When Ti8PdCu3 (P4/mmm, #123) is calculated with r²SCAN, the energy above the convex hull is 4 meV atom⁻¹, the cohesive energy Ec is 4.64 eV per atom, the Fermi-level density of states is 0.42 per eV per atom, the band-structure Sommerfeld coefficient γ_band is 11.8 mJ/(mol K²) and the ρ_calc is 6.11 g/cm3.